According to rVV10, tetragonal AgInS2 has a unit-cell volume of 406.9 Å³ and a number of formula units Z of 4. According to revTPSS, ErCl3 (#12) (remark: it relaxed far from the starting structure) has a cell volume of 605.3 Å³, a number of formula units Z of 4 and a volume per atom of 37.83 Å³. At the r2SCAN level, CaPt6B4 (#164) shows a cell volume V of 170.3 Å³ and a number of formula units Z of 1. According to r²SCAN+rVV10, Li2TlI2Br (#115) has a unit-cell volume of 186.1 Å³, a number of atoms in the cell of 6 and a volume per atom of 31.01 Å³. According to PET-OMAD-S (machine-learned potential), PbSb2O6-type SrSb2O6 (#162) has a unit cell volume (9 atoms) of 131.0 Å³. According to PET-OMat-S (machine-learned potential), Cd4TeSe3 (#221) has a unit-cell volume of 200.8 Å³ and a number of formula units Z of 1. According to PET-OMat-S (machine-learned potential), SrPtZn2 (R3m) has a unit cell volume (hexagonal axes) of 276.1 Å³ and a number of formula units Z of 3. According to r²SCAN+D3(BJ), HfO2 (P42/nmc) has a unit cell volume of 65.99 Å³, a number of atoms in the cell of 6 and a volume per atom of 11.00 Å³. At the r²SCAN+rVV10 level, VTe2 (#12) shows a cell volume of 155.3 Å³, a number of atoms in the cell of 6 and a volume per atom of 25.88 Å³. At the PBEsol level, PtIn2SnO6 (#146) shows a conventional cell volume (hexagonal axes) of 384.2 Å³, a number of atoms in the cell of 30 and a volume per atom of 12.81 Å³. According to PBEsol, NbV2 (#227) has a unit cell volume (24 atoms) of 353.5 Å³. According to r²SCAN+D4, NbMoTe4 (#31) has a unit cell volume of 315.1 Å³ and a number of atoms in the cell of 12. According to r²SCAN+rVV10, TiS2 (P-3m1) has a unit cell volume of 57.66 Å³ and a number of formula units Z of 1. At the r2SCAN level, YCuAs (#62) shows a cell volume V (12 atoms) of 220.8 Å³. According to r2SCAN, NaInS2 (#122) has a volume of the conventional unit cell (16 atoms) of 424.5 Å³. At the RPBE level, NaLiTaNbO6 (R3) shows a unit-cell volume (hexagonal axes, 30 atoms) of 386.9 Å³ and a volume per atom of 12.90 Å³. According to r²SCAN+rVV10, Li2HgIn2 (#139) has a volume of the unit cell of 198.1 Å³, a number of atoms in the cell of 10 and a volume per atom of 19.81 Å³. At the LDA level, La2Y2Pt2O (#139) shows a cell volume (Z = 2) of 307.3 Å³. At the r2SCAN level, WNi6Cu (#123) shows a unit cell volume of 88.96 Å³ and a number of formula units Z of 1. According to r2SCAN, HfMnFe4 (F-43m) has a cell volume of 321.1 Å³ and a number of formula units Z of 4. At the MEAM (force field) level, Cu3Au-type VPt3 shows a conventional cell volume (4 atoms) of 57.72 Å³ and a volume per atom of 14.43 Å³. According to PBEsol, ordered Mg0.4Cd0.4Zn0.2Se (#119) has a volume of the conventional unit cell of 522.6 Å³, a number of atoms in the cell of 20 and a volume per atom of 26.13 Å³. At the PBEsol level, NaSr4B3N6 (Im-3m) shows a unit cell volume (28 atoms) of 421.4 Å³. According to PBEsol, LaNbO4 (P-4m2) has a unit cell volume (Z = 1) of 74.03 Å³.